Calculated properties

Crystal & Symmetry & Method & Remark & Result \\
\hline
GeSi$_2$ & Cm, No. 8 & PBE & - & cell volume (24 atoms) 516.5 Å³; volume per atom 21.52 Å³ \\
NiCrO$_4$ & C2/m, No. 12 & PBE+D3(BJ) & - & cell volume 125.7 Å³; number of atoms in the cell 12; volume per atom 10.48 Å³ \\
Na$_2$Pb$_3$ThTe$_6$ & C2/m, No. 12 & r2SCAN+rVV10 & - & cell volume (24 atoms) 806.9 Å³; volume per atom 33.62 Å³ \\
AuPdAl$_4$ & Cccm, No. 66 & PBEsol & - & cell volume (Z = 4) 395.2 Å³ \\
Ag4 Na4 S1 Se1 Te2 & #107 & PET-MAD-S 1.6 (machine-learned potential) & - & cell volume 558.0 Å³; number of formula units Z 2 \\
PbSnO$_3$ & I4/mcm, No. 140 & rMS-RPBEl & - & cell volume 277.4 Å³; number of formula units Z 4 \\
half-Heusler AuCaBi & - & r2SCAN & - & cell volume (12 atoms) 329.6 Å³ \\
CsCl-type RhIn & Pm-3m & HSE06 & - & cell volume 32.69 Å³; number of formula units Z 1 \\
In$_7$Bi & P$\bar{6}$m2, No. 187 & TPSS & - & cell volume 217.6 Å³; number of atoms in the cell 8; volume per atom 27.19 Å³ \\
SrIn$_4$ & C2/m, No. 12 & r2SCAN & - & cell volume (Z = 4) 569.2 Å³ \\
YInTiO$_5$ & C2/m, No. 12 & r2SCAN & - & cell volume (32 atoms) 393.3 Å³ \\
TaWIr$_3$Co$_3$ & Amm2, No. 38 & r2SCAN & - & cell volume 214.8 Å³; number of atoms in the cell 16 \\
Ca$_4$Ag$_4$Bi$_4$Ge$_4$(OH)$_3$Se$_{14}$Cl & P$\bar{1}$, No. 2 & r2SCAN+rVV10 & - & cell volume 1601 Å³; number of formula units Z 2 \\
face-centered cubic Pb & - & LAK & - & cell volume 139.4 Å³; number of atoms in the cell 4 \\
WN$_2$ & Fd$\bar{3}$m, No. 227 & r2SCAN & - & cell volume 614.9 Å³; number of atoms in the cell 24 \\
Y$_2$CuGa & Fm$\bar{3}$m, No. 225 & OFR2 & - & cell volume (16 atoms) 342.7 Å³; volume per atom 21.42 Å³ \\
PdCd$_3$ & Pm$\bar{3}$m, No. 221 & PW91 & - & cell volume 77.37 Å³; number of atoms in the cell 4; volume per atom 19.34 Å³ \\
SnWS4 & Imma & PBE & - & cell volume 571.3 Å³; number of formula units Z 4; volume per atom 23.80 Å³ \\
Sn2GeAs4 & R-3 & r2SCAN+rVV10 & - & cell volume (hexagonal axes) 2027 Å³; number of atoms in the cell 84 \\
ZrTaC$_2$ & P4/mmm, No. 123 & PBEsol & - & cell volume 46.99 Å³; number of formula units Z 1 \\
Pd$_6$TeSe$_7$ & Cm, No. 8 & rVV10 & - & cell volume (28 atoms) 592.6 Å³; volume per atom 21.16 Å³ \\
Ga$_6$AlN$_3$As$_4$ & Imm2, No. 44 & r2SCAN & - & cell volume (Z = 2) 482.2 Å³ \\
InGaBi2 & P-4m2 & PET-OMat-S (machine-learned potential) & - & cell volume (4 atoms) 148.3 Å³; volume per atom 37.08 Å³ \\
WHf3Se8 & P-6m2 & rVV10 & - & cell volume (Z = 1) 295.5 Å³ \\
Mg$_5$HgO$_6$ & C2/m, No. 12 & BEEF-vdW & - & cell volume 258.0 Å³; number of atoms in the cell 24 \\
Hg$_2$(H$_4$TeO$_6$)(H$_6$TeO$_6$)·2H$_2$O & P$\bar{1}$, No. 2 & r2SCAN+rVV10 & - & cell volume 328.0 Å³; number of formula units Z 1 \\
Li$_3$Hg$_4$ & I$\bar{4}$3d, No. 220 & r2SCAN+rVV10 & - & cell volume 546.6 Å³; number of formula units Z 4 \\
Zn2InSb2 & P-3m1 & r2SCAN+SOC & - & cell volume (5 atoms) 125.2 Å³ \\
Hf$_2$Zn$_2$N & P$\bar{3}$m1, No. 164 & r2SCAN & - & cell volume 77.40 Å³; number of formula units Z 1 \\
KFeTa$_2$O$_6$ & Fm$\bar{3}$m, No. 225 & MS2 & not the ground state & cell volume (Z = 4) 499.3 Å³ \\
Ta$_2$Si$_3$C$_5$ & R3m, No. 160 & PBEsol & - & cell volume (hexagonal axes, Z = 3) 353.1 Å³ \\
Pd$_2$Cu$_2$InSn & I4mm, No. 107 & r2SCAN & - & cell volume 199.2 Å³; number of formula units Z 2 \\